Computed values

NiPt4V [C2/m] by r2SCAN => unit cell volume 170.5 Å³, number of atoms in the cell 12
Na4In2F [Cmmm] by r2SCAN => unit cell volume 324.7 Å³, number of atoms in the cell 14
HgS (mercuric sulfide) [P63/mmc] by PBEsol => unit cell volume 99.95 Å³, number of atoms in the cell 4
MgY3S [Pm-3m] by SCAN+rVV10 => unit cell volume (5 atoms) 142.0 Å³
spinel cadmium thioaluminate [Fd-3m] by r2SCAN => unit cell volume (56 atoms) 1093 Å³
Sr3Ni [Pnma] by r2SCAN => unit cell volume (Z = 4) 675.4 Å³, volume per atom 42.21 Å³
Ag4CuNi4 [C2/m] by r2SCAN => unit cell volume 246.5 Å³, number of formula units Z 2
Hg3MgS4 [P3m1] by vdW-DF-cx => unit cell volume 198.6 Å³, number of atoms in the cell 8
LaOsRuSi2 [I-4m2] by PET-OMat-S (machine-learned potential) => unit cell volume (10 atoms) 180.2 Å³, volume per atom 18.02 Å³
In4Te3 (tetraindium tritelluride) [Pnnm] by HSEsol => unit cell volume (28 atoms) 876.1 Å³
PbRhO3 [P63/mmc] by vdW-DF2 => unit cell volume 150.5 Å³, number of formula units Z 2, volume per atom 15.05 Å³
Al2BiLaO6 [R32] by PBE => unit cell volume (hexagonal axes, Z = 3) 333.8 Å³